DFT results

At the r2SCAN+U+rVV10 level, cubic thallium manganese chloride Tl2MnCl6 [Fm-3m] shows a ΘCW of -26 K. At the r2SCAN meta-GGA level, AgMgVO4 [I-4] shows a stiffness matrix element C16 of 0.9 GPa. According to r2SCAN meta-GGA, hexagonal vanadium chromium boride VCr2B6 [P6/mmm] has a Bader partial charge averaged over V sites of 1.33 e, a Bader partial charge averaged over Cr sites of 1.13 e and a Bader partial charge averaged over B sites of -0.60 e. At the r2SCAN with hybrid band edges level, a-Al0.9Nb0.1O1.6 on a GaN substrate (remark: a learned potential made the glass; this method failed a lab check: barrier for electrons) shows a conduction band lineup (Al0.9Nb0.1O1.6 measured from GaN) of 2.437 eV. According to r2SCAN+rVV10 with HSE06 band edges, the selenium vacancy in monoclinic magnesium tin selenide Mg4SnSe6 [Cc] (4a (0.12, 0.27, 0.29)) (remark: further charges may be stable) has a charge-state transition level (2+/0) referenced to the VBM of 0.65 eV and a charge-state transition level (2+/0) under the CBM of 2.03 eV. According to r2SCAN meta-GGA, orthorhombic MgNiZn intermetallic [Imma] has a mean atomic volume of 14.2 Å³/atom. According to r2SCAN meta-GGA, cubic NbW2Cr intermetallic [F-43m] has a wavelength at the reflectance minimum of 610 nm and a dip reflectivity R_dip of 55 %. At the r2SCAN+rVV10 level, monoclinic In5As3N2 [P2_1] (without spin polarization) shows a computed electronic band gap of 0.00 eV. At the HSE06 hybrid DFT level, monoclinic InAl3AsSb3 [Cm] (remark: doubtful) shows a conduction-band effective mass of 0.16 m_0. At the HSE06 hybrid DFT level, orthorhombic NiSeO3(1 1 0) [Pnma] (top layer half a plane of Se2O2, then O, from the bulk band edges) shows a CBM depth below vacuum of 2.99 eV. At the r2SCAN+rVV10 level, triclinic C26H24Cl6N2O2Pt [P-1] shows a closest Pt–Cl contact distance of 2.33 Å. At the r2SCAN meta-GGA level, monoclinic Ca10VO24P5F2 [Pm] shows a per-atom electron population of the occupied F(2p) states of 5.8 and a band center ε_2p − E_VBM of occupied F states of -2.66 eV. According to HSE06+SOC, AgGaTe2 [P-4m2] has a number density of carriers of each sign without doping at 300 K of 2.5e+15 cm⁻³, a number density of carriers of each sign without doping at 600 K of 2.6e+17 cm⁻³ and a number density of carriers of each sign without doping at 900 K of 2.1e+18 cm⁻³. According to r2SCAN meta-GGA, ScTiN2 [R-3m] has a formation energy of -2.06 eV atom⁻¹. At the a dielectric-dependent hybrid+SOC level, La0.5Bi0.5InO3/BaTiO3 on KTaO3(001) (remark: this method failed a lab check: barrier for electrons) shows a conduction band lineup (BaTiO3 measured from La0.5Bi0.5InO3) of -1.62 eV. At the r2SCAN meta-GGA level, Nb2MoNi [Fm-3m] shows a density ρ of 9.044 g cm⁻³, a mean nearest-neighbour distance of 2.728 Å, an a-axis length of 6.300 Å and an average nearest-neighbor distance at the 8-coordinate Nb site of 2.728 Å.